DFT results

r2SCAN+rVV10 run on SnCu2Se2S (Cc) finished: energy of formation = -0.36 eV per atom
r2SCAN+rVV10 run on Hf–Al–O–N glass (23.8 at.% Hf, 16.5 at.% Al, 34.6 at.% O and 25.1 at.% N) (remark: a learned potential made the glass) finished: electronic dielectric constant = 4.85, static dielectric constant = 17.7
PBEsol+D3(BJ) run on TlInCl6 (C2), -1.2% biaxial strain in the (001) plane finished: mean electron mass = 0.96 electron masses
r2SCAN+U run on LuUO4 (R-3m) finished: electron mass (in the ab plane) = 7.2 m_e, electron mass (along c) = 27 m_e
r²SCAN run on TmMgIn (P-62m) finished: unscreened plasma energy of free electrons = 2.06 eV, least unscreened plasma energy over polarisations = 1.76 eV, lowest plasmon = 12.41 eV, plasmonic quality −ε1/ε2 at 633 nm = 0.19, sunlight absorbed by an opaque piece = 39 %, daylight through a 10 nm film = 18 %
r²SCAN run on Pt3Rh3B2 (Cmcm) finished: mean Bader charge (Rh) = 0.05 e, mean Bader charge (Pt) = -0.27 e, mean Bader charge (B) = 0.33 e
r²SCAN run on BiLaSrBaO6 (P222) finished: energy of formation = -2.57 eV per atom
N12 run on SnNi10SiSe4 (Cmmm), -2.4% axial strain along [001] at fixed cross-section finished: density of states within about 0.4 eV of the Fermi level = 0.577 states/eV per atom
r2SCAN+rVV10 run on BaAgCs2Cl5 (Cmc21) finished: energy above hull = 53 meV/atom, cohesive energy = 3.65 eV/atom, density = 3.78 g/cm³
r2SCAN+rVV10 run on Cd2(C4O4)(OH)2 (Pbca) finished: elastic constant (C11) = 80.0 GPa, elastic constant (C12) = 51.2 GPa, elastic constant (C13) = 42.9 GPa, elastic constant (C22) = 99.5 GPa, elastic constant (C23) = 53.1 GPa, elastic constant (C33) = 63.0 GPa
PET-OMAD-S (machine-learned potential) run on Cu2TiSb (P4/mmm), As incorporated on the Sb sublattice (As_{Sb}), 1/8 substitution finished: substitution energy = -0.38 eV
r2SCAN+rVV10 run on K4CdBi2 (C2221) finished: electrons per atom (filled shells, Bi 6p) = 4.6, band centre from the valence band top (filled shells, Bi 6p) = -0.80 eV
r2SCAN with HSE06 band edges run on α-Si3N4, Mn incorporated on the Si sublattice (Mn_{Si}), Wyckoff 6c, x = 0.08, y = 0.51, z = 0 (remark: further charges may be stable) finished: transition level above valence band (+1/0) = 1.41 eV, transition level below conduction band (+1/0) = 4.73 eV, transition level above valence band (0/-1) = 2.39 eV, transition level below conduction band (0/-1) = 3.75 eV, transition level above valence band (-1/-2) = 3.70 eV, transition level below conduction band (-1/-2) = 2.44 eV
PBEsol run on ferroelectric TaLiO3, ε_biax = +1.6% in the (10-10) plane, all other strains zero finished: lowest optical phonon at the zone centre (negative if imaginary) = 134.8 cm⁻¹, mean electronic relative permittivity = 5.040, long-wavelength refractive index (mean over directions) = 2.245 [experiment: unstrained TaLiO3 (R3c): electronic permittivity 4.497 (single crystal, in the basal plane, 300 K, polarized infrared reflectivity), refractive index 2.175 (single crystal, at 589 nm)]
TASK run on BiHfMg2O6 (R3) finished: calculated band gap = 0.00 eV
r²SCAN run on Al5AgS8(110) slab (F-43m), terminated by S (out of AlS2) over AlS (out of AlS2) and AgAl3S4, from the bulk band edges finished: surface ionization energy = 5.82 eV
r²SCAN run on AuSc (Pm-3m) finished: states at the Fermi level = 0.59 per eV per atom
r2SCAN+rVV10 with HSE06 band edges run on 2H-WTe2 (P63/mmc), Te vacancy, in the growth that favours it most finished: formation energy with Fermi level at valence band top (charge 0) = 2.76 eV, formation energy with Fermi level at valence band top (charge -1) = 3.81 eV, formation energy with Fermi level at valence band top (charge -2) = 5.27 eV
r2SCAN shifted to the HSE06 gap run on SrO3 (Aea2) finished: refractive index at long wavelengths = 1.68, electronic permittivity = 2.81, refractive index at 589 nm = 1.70, birefringence at long wavelengths = 0.074, birefringence at 589 nm = 0.079, Abbe number = 51
r²SCAN run on PbLi2GeS3Se (Cm), ε_biax = +2% in the (010) plane, all other strains zero finished: mean distance to the nearest neighbour = 2.382 Å, shortest distance from Li to its first shell of neighbours = 2.452 Å, longest distance from Li to its first shell of neighbours = 2.610 Å
r2SCAN+U run on URb3F7 (Cm) finished: nearest neighbours (U–F) = 2.23 Å, nearest neighbours (Rb–F) = 2.73 Å
r²SCAN run on PdTi3O (Pm-3m) finished: interband ε2 (3 eV) = 15, interband ε2 (5 eV) = 7.9
LAK run on Na2Te (Fm-3m) finished: energy of formation = -1.07 eV per atom [experiment: formation enthalpy -351.3 kJ/mol (298 K)]
r²SCAN run on MgY2La2 (C2/m) finished: net moment = 0.00 μB per atom
r²SCAN run on Ir5ZnIn2B2 (P4/mbm), neutral In vacancy, In-rich finished: defect formation energy = 0.09 eV
r2SCAN + spin-orbit coupling run on HgS (P63/m), electrons in the conduction band (remark: The undoped crystal's own electrons and holes change the coefficient by 10 μV/K or more up to 10¹⁸ per cm³ at 300 K, up to 10¹⁹ at 600 K and up to 10¹⁹ at 900 K, and the second set's often at heavier doping and lower temperature too. Those values hang on the gap, and on giving electrons and holes the same relaxation time. r2SCAN usually makes a gap too narrow. HSE06 gives these bands a gap of 0.67 eV) finished: highest power factor over relaxation time (with a coefficient of at least 100 microvolt per K, 600 K) = 2.8 ×10¹⁰ W/(m K² s), highest power factor over relaxation time (with a coefficient of at least 100 microvolt per K, 900 K) = 5.1 ×10¹⁰ W/(m K² s)
r2SCAN + spin-orbit coupling run on TaAlO4 (C2/m), holes finished: Seebeck coefficient at 600 K (doping 1e+18 per cm³) = 804 μV/K, Seebeck coefficient at 600 K (doping 1e+19 per cm³) = 606 μV/K, Seebeck coefficient at 600 K (doping 1e+20 per cm³) = 408 μV/K, Seebeck coefficient at 600 K (doping 1e+21 per cm³) = 217 μV/K
HSE06 run on Cd3Zn2Se3Te2 (Cm), -1.5% uniaxial strain along [100] finished: calculated band gap = 1.37 eV
AMSET without the carriers' screening of phonons (r2SCAN's bands fitted to HSE06's, with spin-orbit coupling) run on CuAu-ordered InCuS2 (P-4m2) finished: share of polar phonons in the pure crystal's scattering of holes at 600 K = 94 %, ratio of the best axis's peak power factor with holes at 600 K by AMSET to the worst axis's at that doping = 1.3, peak power factor with holes at 600 K by AMSET along the best axis = 33.3 μW/(cm K²), conductivity with 10¹⁹ holes per cm³ at 600 K by AMSET = 22 S/cm, mobility with 10¹⁹ holes per cm³ at 600 K by AMSET = 14 cm²/(V s)
TASK run on C12H12S4 (P21/c), 2 GPa (remark: doubtful) finished: mean electron mass = 6.29 electron masses
r²SCAN run on NbTiAs (Pnma) finished: bulk modulus = 167 GPa
PBEsol run on Ca2InCuP2 (P-6m2) finished: bulk modulus = 57 GPa